Q: What does r²SCAN+rVV10 give for La6SnSb5 (C2/m)?
A: The DOS at E_F with SOC is 0.44 per eV per atom.

Task: estimate the DFT (r2SCAN) result for TaFe2Pt9 (P4/mmm).
Answer: DOS at E_F with SOC 0.48 per eV per atom and E_coh (SOC) 5.70 eV atom⁻¹

Task: estimate the DFT (r2SCAN) result for Mn2Ir5ZnB2 (P4/mbm).
Answer: DOS at E_F with SOC 0.34 per eV per atom and E_coh (SOC) 5.62 eV atom⁻¹

Q: What does DFT (r2SCAN) give for NaHg3F8 (Pm-3m)?
A: The DOS at E_F with SOC is 1.07 per eV per atom.

Experimentally, IrS2 (Pnma) has a cohesive energy of 4.77 eV per atom.
Q: What does DFT (r2SCAN) give for iridium disulfide (C2/m)?
A: The DOS at E_F with SOC is 0.36 per eV per atom and the E_coh (SOC) is 4.55 eV atom⁻¹.

Task: estimate the DFT (r2SCAN) result for Hf5Sn2 (Cmcm).
Answer: DOS at E_F with SOC 0.56 per eV per atom

Task: estimate the DFT (r2SCAN) result for YIrPtSi2 (P4/nmm).
Answer: DOS at E_F with SOC 0.28 per eV per atom and E_coh (SOC) 6.17 eV atom⁻¹

Q: What does DFT (r2SCAN) give for SrIrSn5 (P4/mmm)?
A: The DOS at E_F with SOC is 0.31 per eV per atom.

Q: What does DFT (r2SCAN) give for Hf4C2TeS (P-6m2)?
A: The DOS at E_F with SOC is 0.17 per eV per atom.

Task: estimate the DFT (r2SCAN) result for Ba3Au2Zn2 (Immm).
Answer: DOS at E_F with SOC 0.71 per eV per atom

Task: estimate the DFT (r2SCAN) result for Mg2ZrSn (P4/mmm).
Answer: DOS at E_F with SOC 0.36 per eV per atom

Q: What does DFT (r2SCAN) give for Ca4GeSb (C2/c)?
A: The DOS at E_F with SOC is 0.20 per eV per atom.

Q: What does DFT (r2SCAN) give for MgPtCuAu (Pmmm)?
A: The DOS at E_F with SOC is 0.19 per eV per atom.

Task: estimate the r²SCAN+rVV10 result for CsCuSbSe3 (P21/m).
Answer: DOS at E_F with SOC 0.58 per eV per atom

Q: What does DFT (r2SCAN) give for Hf3Al3C (Fd-3m)?
A: The DOS at E_F with SOC is 0.66 per eV per atom and the E_coh (SOC) is 5.80 eV atom⁻¹.

Q: What does r²SCAN+rVV10 give for BaLaTe2 (P63/mmc)?
A: The DOS at E_F with SOC is 0.54 per eV per atom.

Task: estimate the DFT (r2SCAN) result for TlSc3N2 (P63/mmc).
Answer: DOS at E_F with SOC 0.31 per eV per atom

Q: What does DFT (r2SCAN) give for TaZnGaAl (I-4m2)?
A: The DOS at E_F with SOC is 0.29 per eV per atom.

Q: What does DFT (r2SCAN) give for Sr6Rh2Sn (Immm)?
A: The DOS at E_F with SOC is 0.32 per eV per atom.

Q: What does DFT (r2SCAN) give for Hf3Pd2AuAl3 (P-62m)?
A: The DOS at E_F with SOC is 0.45 per eV per atom.

Q: What does DFT (r2SCAN) give for Sc2Pd9Sb (P4/mmm)?
A: The DOS at E_F with SOC is 0.19 per eV per atom.

Task: estimate the DFT (r2SCAN) result for Pt3AuB (C2/m).
Answer: DOS at E_F with SOC 0.34 per eV per atom

Q: What does DFT (r2SCAN) give for Hf5Ru6Sb (Immm)?
A: The DOS at E_F with SOC is 0.42 per eV per atom.

Task: estimate the DFT (r2SCAN) result for PrAgPb (P63mc).
Answer: DOS at E_F with SOC 0.13 per eV per atom

Task: estimate the DFT (r2SCAN) result for TiIrCuGa (F-43m).
Answer: DOS at E_F with SOC 0.82 per eV per atom

Q: What does r²SCAN+rVV10 give for Y2SnSb (Cmcm)?
A: The DOS at E_F with SOC is 0.35 per eV per atom.

Q: What does DFT (r2SCAN) give for PrAu2In (Fm-3m)?
A: The DOS at E_F with SOC is 0.39 per eV per atom.

Q: What does DFT (r2SCAN) give for Pd9Zn2Bi (P4/mmm)?
A: The DOS at E_F with SOC is 0.80 per eV per atom.

Q: What does DFT (r2SCAN) give for Y4AuSe2S (P2/m)?
A: The DOS at E_F with SOC is 0.50 per eV per atom.

Task: estimate the DFT (r2SCAN) result for PtCuAu (Cmcm).
Answer: DOS at E_F with SOC 0.47 per eV per atom

Task: estimate the DFT (r2SCAN) result for La3AuGe3 (Imm2).
Answer: DOS at E_F with SOC 0.42 per eV per atom

Q: What does DFT (r2SCAN) give for La2RhCu3Sn4 (P-4m2)?
A: The DOS at E_F with SOC is 0.46 per eV per atom.